Task: estimate the r2SCAN+U+rVV10 result for Cl3 Cr1 Rb1 [P1̄] (at a temperature of 300 K).
Answer: size of cubic forces relative to harmonic forces in per cent for classical thermal motion 25, percentage contribution of four-phonon processes to the scattering of heat-carrying phonons 18 and percentage contribution of tunneling to thermal conductivity 27

Q: What does DFT (r2SCAN) give for Pb2YSbO6 [C2/c] (at 300 K)?
A: The size of cubic forces relative to harmonic forces in per cent for classical thermal motion is 15, the percentage contribution of four-phonon processes to the scattering of heat-carrying phonons is 15 and the percentage contribution of tunneling to thermal conductivity is 34.

Task: estimate the r2SCAN+U result for Mg3 Ni5 O8 [R3̄m] (at a temperature of 600 K).
Answer: size of cubic forces relative to harmonic forces in per cent for classical thermal motion 22 and percentage contribution of four-phonon processes to the scattering of heat-carrying phonons 9

Task: estimate the DFT (r2SCAN) result for triclinic SmBO₃ (at a temperature of 600 K).
Answer: size of cubic forces relative to harmonic forces in per cent for classical thermal motion 18, percentage contribution of four-phonon processes to the scattering of heat-carrying phonons 17 and percentage contribution of tunneling to thermal conductivity 29

Q: What does DFT (r2SCAN) give for Er3CuGeS7 [P63] (at 600 K)?
A: The size of cubic forces relative to harmonic forces in per cent for classical thermal motion is 25, the percentage contribution of four-phonon processes to the scattering of heat-carrying phonons is 13 and the percentage contribution of tunneling to thermal conductivity is 25.

Q: What does r2SCAN+U give for MgNiO2 [P4/mmm] (at 300 K)?
A: The size of cubic forces relative to harmonic forces in per cent for classical thermal motion is 15, the percentage contribution of four-phonon processes to the scattering of heat-carrying phonons is 7 and the percentage contribution of tunneling to thermal conductivity is 1.

Q: What does r2SCAN+U give for O5 P1 Sn1 V1 [P1̄] (at a temperature of 600 K)?
A: The size of cubic forces relative to harmonic forces in per cent for classical thermal motion is 19, the percentage contribution of four-phonon processes to the scattering of heat-carrying phonons is 25 and the percentage contribution of tunneling to thermal conductivity is 37.

Q: What does r2SCAN+rVV10 give for K1 Pr1 S2 [R3̄m] (at a temperature of 600 K)?
A: The size of cubic forces relative to harmonic forces in per cent for classical thermal motion is 30, the percentage contribution of four-phonon processes to the scattering of heat-carrying phonons is 14 and the percentage contribution of tunneling to thermal conductivity is 5.

Q: What does r2SCAN+rVV10 give for Ba2 Bi2 Sr1 [P3̄m1] (at a temperature of 300 K)?
A: The size of cubic forces relative to harmonic forces in per cent for classical thermal motion is 20, the percentage contribution of four-phonon processes to the scattering of heat-carrying phonons is 9 and the percentage contribution of tunneling to thermal conductivity is 8.

Task: estimate the DFT (r2SCAN) result for Co1 N2 Sr2 [I4/mmm] (at a temperature of 300 K).
Answer: size of cubic forces relative to harmonic forces in per cent for classical thermal motion 19, percentage contribution of four-phonon processes to the scattering of heat-carrying phonons 10 and percentage contribution of tunneling to thermal conductivity 3

Q: What does DFT (r2SCAN) give for B6 O18 Sn1 Sr7 [R3̄] (at a temperature of 300 K)?
A: The size of cubic forces relative to harmonic forces in per cent for classical thermal motion is 14, the percentage contribution of four-phonon processes to the scattering of heat-carrying phonons is 19 and the percentage contribution of tunneling to thermal conductivity is 37.

Q: What does DFT (r2SCAN) give for Ba1 Hf1 O9 Si3 [P6̄c2] (at a temperature of 600 K)?
A: The size of cubic forces relative to harmonic forces in per cent for classical thermal motion is 19, the percentage contribution of four-phonon processes to the scattering of heat-carrying phonons is 17 and the percentage contribution of tunneling to thermal conductivity is 30.